First-principles data

Crystal, Space group, System, Functional, Remark, Result
AcOBr, P4/nmm, electrons, HSE06 + SOC, -, absolute Seebeck coefficient S(T = 300 K) at doping level N = 1e+18 cm⁻³ -404 uV/K; absolute Seebeck coefficient S(T = 300 K) at doping level N = 1e+19 cm⁻³ -213 uV/K; absolute Seebeck coefficient S(T = 300 K) at doping level N = 1e+20 cm⁻³ -67 uV/K
Ba2Bi2S5 (barium bismuth sulfide), C2/m, holes, r2SCAN + SOC, "The undoped crystal's own electrons and holes change the coefficient by 10 μV/K or more up to 10¹⁸ per cm³ at 900 K, and the second set's often at heavier doping and lower temperature too. Those values hang on the gap, and on giving electrons and holes the same relaxation time. r2SCAN usually makes a gap too narrow. HSE06 gives these bands a gap of 1.28 eV", absolute Seebeck coefficient S(T = 300 K) at doping level N = 1e+18 cm⁻³ 522 uV/K; absolute Seebeck coefficient S(T = 300 K) at doping level N = 1e+19 cm⁻³ 324 uV/K; absolute Seebeck coefficient S(T = 300 K) at doping level N = 1e+20 cm⁻³ 140 uV/K; absolute Seebeck coefficient S(T = 300 K) at doping level N = 1e+21 cm⁻³ 81 uV/K
HgSnS (mercury tin sulfide), Cmcm, electrons, r2SCAN + SOC, "The undoped crystal's own electrons and holes change the coefficient by 10 μV/K or more up to 10²⁰ per cm³ at 300 K, up to 10²¹ at 600 K and up to 10²¹ at 900 K, and the second set's often at heavier doping and lower temperature too. Those values hang on the overlap, and on giving electrons and holes the same relaxation time. r2SCAN can close a real gap. HSE06 gives these bands no gap", absolute Seebeck coefficient S(T = 300 K) at doping level N = 1e+18 cm⁻³ -15 uV/K; absolute Seebeck coefficient S(T = 300 K) at doping level N = 1e+19 cm⁻³ -16 uV/K; absolute Seebeck coefficient S(T = 300 K) at doping level N = 1e+20 cm⁻³ -20 uV/K; absolute Seebeck coefficient S(T = 300 K) at doping level N = 1e+21 cm⁻³ -11 uV/K
HoCuGe (holmium copper germanide), P6_3/mmc, holes, r2SCAN + SOC, "The undoped crystal's own electrons and holes change the coefficient by 10 μV/K or more up to 10²¹ per cm³ at 300 K, up to 10²¹ at 600 K and up to 10²¹ at 900 K, and the second set's often at heavier doping and lower temperature too. Those values, of which some even have their sign reversed, hang on the overlap, and on giving electrons and holes the same relaxation time. r2SCAN can close a real gap. In the DFT code and without spin-orbit coupling, HSE06 gives these bands no gap", absolute Seebeck coefficient S(T = 300 K) at doping level N = 1e+18 cm⁻³ -13 uV/K; absolute Seebeck coefficient S(T = 300 K) at doping level N = 1e+19 cm⁻³ -13 uV/K; absolute Seebeck coefficient S(T = 300 K) at doping level N = 1e+20 cm⁻³ -13 uV/K; absolute Seebeck coefficient S(T = 300 K) at doping level N = 1e+21 cm⁻³ -9 uV/K
ordered Bi2Te1.5Se1.5, Cm, electrons, HSE06 + SOC, -, absolute Seebeck coefficient S(T = 300 K) at doping level N = 1e+18 cm⁻³ -331 uV/K; absolute Seebeck coefficient S(T = 300 K) at doping level N = 1e+19 cm⁻³ -159 uV/K; absolute Seebeck coefficient S(T = 300 K) at doping level N = 1e+20 cm⁻³ -50 uV/K
ordered Ba1.5Sr0.5Si, Pmc2_1, electrons, HSE06 + SOC, -, absolute Seebeck coefficient S(T = 300 K) at doping level N = 1e+18 cm⁻³ -418 uV/K; absolute Seebeck coefficient S(T = 300 K) at doping level N = 1e+19 cm⁻³ -226 uV/K; absolute Seebeck coefficient S(T = 300 K) at doping level N = 1e+20 cm⁻³ -77 uV/K; absolute Seebeck coefficient S(T = 300 K) at doping level N = 1e+21 cm⁻³ -35 uV/K
bismuthinite (bismuth(III) sulfide), Pnma, holes, r2SCAN + SOC, "The undoped crystal's own electrons and holes change the coefficient by 10 μV/K or more up to 10¹⁸ per cm³ at 900 K, and the second set's often at heavier doping and lower temperature too. Those values hang on the gap, and on giving electrons and holes the same relaxation time. r2SCAN usually makes a gap too narrow", absolute Seebeck coefficient S(T = 300 K) at doping level N = 1e+18 cm⁻³ 595 uV/K; absolute Seebeck coefficient S(T = 300 K) at doping level N = 1e+19 cm⁻³ 397 uV/K; absolute Seebeck coefficient S(T = 300 K) at doping level N = 1e+20 cm⁻³ 202 uV/K; absolute Seebeck coefficient S(T = 300 K) at doping level N = 1e+21 cm⁻³ 67 uV/K
ordered SrSe0.8S0.2, I4/mmm, electrons, r2SCAN + SOC, -, absolute Seebeck coefficient S(T = 300 K) at doping level N = 1e+18 cm⁻³ -491 uV/K; absolute Seebeck coefficient S(T = 300 K) at doping level N = 1e+19 cm⁻³ -296 uV/K; absolute Seebeck coefficient S(T = 300 K) at doping level N = 1e+20 cm⁻³ -120 uV/K; absolute Seebeck coefficient S(T = 300 K) at doping level N = 1e+21 cm⁻³ -33 uV/K
Tl2SiSe3, P-1, electrons, r2SCAN + SOC, -, absolute Seebeck coefficient S(T = 300 K) at doping level N = 1e+18 cm⁻³ -557 uV/K; absolute Seebeck coefficient S(T = 300 K) at doping level N = 1e+19 cm⁻³ -362 uV/K; absolute Seebeck coefficient S(T = 300 K) at doping level N = 1e+20 cm⁻³ -190 uV/K; absolute Seebeck coefficient S(T = 300 K) at doping level N = 1e+21 cm⁻³ -62 uV/K
NaAu(IO3)4, P1, electrons, r2SCAN + SOC, -, absolute Seebeck coefficient S(T = 300 K) at doping level N = 1e+18 cm⁻³ -723 uV/K; absolute Seebeck coefficient S(T = 300 K) at doping level N = 1e+19 cm⁻³ -524 uV/K; absolute Seebeck coefficient S(T = 300 K) at doping level N = 1e+20 cm⁻³ -327 uV/K; absolute Seebeck coefficient S(T = 300 K) at doping level N = 1e+21 cm⁻³ -131 uV/K
α-uranyl hydroxide, -, holes, r2SCAN + SOC, -, absolute Seebeck coefficient S(T = 300 K) at doping level N = 1e+18 cm⁻³ 596 uV/K; absolute Seebeck coefficient S(T = 300 K) at doping level N = 1e+19 cm⁻³ 399 uV/K; absolute Seebeck coefficient S(T = 300 K) at doping level N = 1e+20 cm⁻³ 213 uV/K; absolute Seebeck coefficient S(T = 300 K) at doping level N = 1e+21 cm⁻³ 91 uV/K
barium gallate (BaGa2O4), Ama2, holes, r2SCAN + SOC, -, absolute Seebeck coefficient S(T = 300 K) at doping level N = 1e+18 cm⁻³ 695 uV/K; absolute Seebeck coefficient S(T = 300 K) at doping level N = 1e+19 cm⁻³ 497 uV/K; absolute Seebeck coefficient S(T = 300 K) at doping level N = 1e+20 cm⁻³ 307 uV/K; absolute Seebeck coefficient S(T = 300 K) at doping level N = 1e+21 cm⁻³ 146 uV/K
Bi2Sn3Se6, R-3m, holes, HSE06 + SOC, -, absolute Seebeck coefficient S(T = 300 K) at doping level N = 1e+18 cm⁻³ 160 uV/K; absolute Seebeck coefficient S(T = 300 K) at doping level N = 1e+19 cm⁻³ 269 uV/K; absolute Seebeck coefficient S(T = 300 K) at doping level N = 1e+20 cm⁻³ 150 uV/K; absolute Seebeck coefficient S(T = 300 K) at doping level N = 1e+21 cm⁻³ 28 uV/K
CaPd2F6 (calcium palladium fluoride), C2/c, holes, r2SCAN + SOC, "The undoped crystal's own electrons and holes change the coefficient by 10 μV/K or more up to 10¹⁹ per cm³ at 900 K, and the second set's often at heavier doping and lower temperature too. Those values hang on the gap, and on giving electrons and holes the same relaxation time. r2SCAN usually makes a gap too narrow. HSE06 gives these bands a gap of 2.71 eV", absolute Seebeck coefficient S(T = 300 K) at doping level N = 1e+18 cm⁻³ 672 uV/K; absolute Seebeck coefficient S(T = 300 K) at doping level N = 1e+19 cm⁻³ 474 uV/K; absolute Seebeck coefficient S(T = 300 K) at doping level N = 1e+20 cm⁻³ 276 uV/K; absolute Seebeck coefficient S(T = 300 K) at doping level N = 1e+21 cm⁻³ 85 uV/K
TiSnF6, C2/c, electrons, r2SCAN + SOC, "The electrons are so heavy that they may hop rather than move in bands, which the calculation assumes", absolute Seebeck coefficient S(T = 300 K) at doping level N = 1e+18 cm⁻³ -782 uV/K; absolute Seebeck coefficient S(T = 300 K) at doping level N = 1e+19 cm⁻³ -584 uV/K; absolute Seebeck coefficient S(T = 300 K) at doping level N = 1e+20 cm⁻³ -386 uV/K; absolute Seebeck coefficient S(T = 300 K) at doping level N = 1e+21 cm⁻³ -193 uV/K
Sr2MgBiP (strontium magnesium bismuth phosphide), Cmc2_1, holes, HSE06 + SOC, -, absolute Seebeck coefficient S(T = 300 K) at doping level N = 1e+18 cm⁻³ 329 uV/K; absolute Seebeck coefficient S(T = 300 K) at doping level N = 1e+19 cm⁻³ 155 uV/K; absolute Seebeck coefficient S(T = 300 K) at doping level N = 1e+20 cm⁻³ 59 uV/K
YAl2N3, Cmc21, electrons, HSE06 + SOC, -, absolute Seebeck coefficient S(T = 300 K) at doping level N = 1e+18 cm⁻³ -437 uV/K; absolute Seebeck coefficient S(T = 300 K) at doping level N = 1e+19 cm⁻³ -244 uV/K; absolute Seebeck coefficient S(T = 300 K) at doping level N = 1e+20 cm⁻³ -87 uV/K; absolute Seebeck coefficient S(T = 300 K) at doping level N = 1e+21 cm⁻³ -24 uV/K
CsPbBr3, P4/mbm, electrons, r2SCAN + SOC, -, absolute Seebeck coefficient S(T = 300 K) at doping level N = 1e+18 cm⁻³ -294 uV/K; absolute Seebeck coefficient S(T = 300 K) at doping level N = 1e+19 cm⁻³ -124 uV/K; absolute Seebeck coefficient S(T = 300 K) at doping level N = 1e+20 cm⁻³ -38 uV/K
Ti2Ru3As2, R3m, holes, HSE06 + SOC, -, absolute Seebeck coefficient S(T = 300 K) at doping level N = 1e+18 cm⁻³ 428 uV/K; absolute Seebeck coefficient S(T = 300 K) at doping level N = 1e+19 cm⁻³ 244 uV/K; absolute Seebeck coefficient S(T = 300 K) at doping level N = 1e+20 cm⁻³ 117 uV/K; absolute Seebeck coefficient S(T = 300 K) at doping level N = 1e+21 cm⁻³ 37 uV/K
strontium pyrotantalate (Sr2Ta2O7), Cmcm, holes, HSE06 + SOC, -, absolute Seebeck coefficient S(T = 300 K) at doping level N = 1e+18 cm⁻³ 661 uV/K; absolute Seebeck coefficient S(T = 300 K) at doping level N = 1e+19 cm⁻³ 463 uV/K; absolute Seebeck coefficient S(T = 300 K) at doping level N = 1e+20 cm⁻³ 269 uV/K; absolute Seebeck coefficient S(T = 300 K) at doping level N = 1e+21 cm⁻³ 106 uV/K
Ag2HgGeSe3S, Cm, holes, r2SCAN + SOC, "The undoped crystal's own electrons and holes change the coefficient by 10 μV/K or more up to 10¹⁹ per cm³ at 600 K and up to 10²⁰ at 900 K, and the second set's often at heavier doping and lower temperature too. Those values, of which some even have their sign reversed, hang on the gap, and on giving electrons and holes the same relaxation time. r2SCAN usually makes a gap too narrow. HSE06 gives these bands a gap of 0.82 eV", absolute Seebeck coefficient S(T = 300 K) at doping level N = 1e+18 cm⁻³ 476 uV/K; absolute Seebeck coefficient S(T = 300 K) at doping level N = 1e+19 cm⁻³ 288 uV/K; absolute Seebeck coefficient S(T = 300 K) at doping level N = 1e+20 cm⁻³ 148 uV/K; absolute Seebeck coefficient S(T = 300 K) at doping level N = 1e+21 cm⁻³ 73 uV/K
BaPdTe (barium palladium telluride), I4_1md, electrons, r2SCAN + SOC, "The undoped crystal's own electrons and holes change the coefficient by 10 μV/K or more up to 10¹⁸ per cm³ at 600 K and up to 10¹⁹ at 900 K, and the second set's often at heavier doping and lower temperature too. Those values, of which some even have their sign reversed, hang on the gap, and on giving electrons and holes the same relaxation time. r2SCAN usually makes a gap too narrow. HSE06 gives these bands a gap of 1.08 eV", absolute Seebeck coefficient S(T = 300 K) at doping level N = 1e+18 cm⁻³ -397 uV/K; absolute Seebeck coefficient S(T = 300 K) at doping level N = 1e+19 cm⁻³ -256 uV/K; absolute Seebeck coefficient S(T = 300 K) at doping level N = 1e+20 cm⁻³ -204 uV/K; absolute Seebeck coefficient S(T = 300 K) at doping level N = 1e+21 cm⁻³ -112 uV/K
arsenic pentasulfide (As2S5), C2/c, electrons, HSE06 + SOC, -, absolute Seebeck coefficient S(T = 300 K) at doping level N = 1e+18 cm⁻³ -544 uV/K; absolute Seebeck coefficient S(T = 300 K) at doping level N = 1e+19 cm⁻³ -353 uV/K; absolute Seebeck coefficient S(T = 300 K) at doping level N = 1e+20 cm⁻³ -200 uV/K; absolute Seebeck coefficient S(T = 300 K) at doping level N = 1e+21 cm⁻³ -71 uV/K
zinc-blende boron phosphide, -, holes, HSE06 + SOC, -, absolute Seebeck coefficient S(T = 300 K) at doping level N = 1e+18 cm⁻³ 510 uV/K; absolute Seebeck coefficient S(T = 300 K) at doping level N = 1e+19 cm⁻³ 315 uV/K; absolute Seebeck coefficient S(T = 300 K) at doping level N = 1e+20 cm⁻³ 141 uV/K; absolute Seebeck coefficient S(T = 300 K) at doping level N = 1e+21 cm⁻³ 37 uV/K
anatase TiO2, I41/amd, electrons, HSE06 + SOC, -, absolute Seebeck coefficient S(T = 300 K) at doping level N = 1e+18 cm⁻³ -475 uV/K; absolute Seebeck coefficient S(T = 300 K) at doping level N = 1e+19 cm⁻³ -280 uV/K; absolute Seebeck coefficient S(T = 300 K) at doping level N = 1e+20 cm⁻³ -111 uV/K; absolute Seebeck coefficient S(T = 300 K) at doping level N = 1e+21 cm⁻³ -28 uV/K
barium iodate (Ba(IO3)2), C2/c, electrons, HSE06 + SOC, -, absolute Seebeck coefficient S(T = 300 K) at doping level N = 1e+18 cm⁻³ -601 uV/K; absolute Seebeck coefficient S(T = 300 K) at doping level N = 1e+19 cm⁻³ -404 uV/K; absolute Seebeck coefficient S(T = 300 K) at doping level N = 1e+20 cm⁻³ -215 uV/K; absolute Seebeck coefficient S(T = 300 K) at doping level N = 1e+21 cm⁻³ -63 uV/K
KTmS2 (potassium thulium sulfide), R-3m, holes, r2SCAN + SOC, -, absolute Seebeck coefficient S(T = 300 K) at doping level N = 1e+18 cm⁻³ 499 uV/K; absolute Seebeck coefficient S(T = 300 K) at doping level N = 1e+19 cm⁻³ 307 uV/K; absolute Seebeck coefficient S(T = 300 K) at doping level N = 1e+20 cm⁻³ 153 uV/K; absolute Seebeck coefficient S(T = 300 K) at doping level N = 1e+21 cm⁻³ 47 uV/K
barium peroxide (BaO2), C2/c, electrons, r2SCAN + SOC, -, absolute Seebeck coefficient S(T = 300 K) at doping level N = 1e+18 cm⁻³ -536 uV/K; absolute Seebeck coefficient S(T = 300 K) at doping level N = 1e+19 cm⁻³ -339 uV/K; absolute Seebeck coefficient S(T = 300 K) at doping level N = 1e+20 cm⁻³ -156 uV/K; absolute Seebeck coefficient S(T = 300 K) at doping level N = 1e+21 cm⁻³ -50 uV/K
SrCuSeF, P4/nmm, electrons, r2SCAN + SOC, -, absolute Seebeck coefficient S(T = 300 K) at doping level N = 1e+18 cm⁻³ -336 uV/K; absolute Seebeck coefficient S(T = 300 K) at doping level N = 1e+19 cm⁻³ -154 uV/K; absolute Seebeck coefficient S(T = 300 K) at doping level N = 1e+20 cm⁻³ -44 uV/K
LaSe2, P21/c, electrons, r2SCAN + SOC, "The undoped crystal's own electrons and holes change the coefficient by 10 μV/K or more up to 10¹⁸ per cm³ at 600 K and up to 10¹⁹ at 900 K, and the second set's often at heavier doping and lower temperature too. Those values, of which some even have their sign reversed, hang on the gap, and on giving electrons and holes the same relaxation time. r2SCAN usually makes a gap too narrow. HSE06 gives these bands a gap of 0.66 eV", absolute Seebeck coefficient S(T = 300 K) at doping level N = 1e+18 cm⁻³ -384 uV/K; absolute Seebeck coefficient S(T = 300 K) at doping level N = 1e+19 cm⁻³ -197 uV/K; absolute Seebeck coefficient S(T = 300 K) at doping level N = 1e+20 cm⁻³ -62 uV/K
ordered Mg0.5Cd0.5S, P-4m2, electrons, r2SCAN + SOC, -, absolute Seebeck coefficient S(T = 300 K) at doping level N = 1e+18 cm⁻³ -308 uV/K; absolute Seebeck coefficient S(T = 300 K) at doping level N = 1e+19 cm⁻³ -132 uV/K; absolute Seebeck coefficient S(T = 300 K) at doping level N = 1e+20 cm⁻³ -35 uV/K
Sr3In2O6 (strontium indium oxide), I4/mmm, holes, HSE06 + SOC, -, absolute Seebeck coefficient S(T = 300 K) at doping level N = 1e+18 cm⁻³ 550 uV/K; absolute Seebeck coefficient S(T = 300 K) at doping level N = 1e+19 cm⁻³ 353 uV/K; absolute Seebeck coefficient S(T = 300 K) at doping level N = 1e+20 cm⁻³ 167 uV/K; absolute Seebeck coefficient S(T = 300 K) at doping level N = 1e+21 cm⁻³ 36 uV/K